{"formula": "orthorhombic In2SnTe3", "sg": "No. 71", "xc": "r2SCAN", "unit cell volume [Å³]": 371.8, "number of formula units Z": 2, "volume per atom [Å³]": 30.98}
{"formula": "rhombohedral NaTbSe2", "sg": "No. 166", "xc": "PET-OMat-S (machine-learned potential)", "unit cell volume (hexagonal axes) [Å³]": 315.2, "number of atoms in the cell": 12}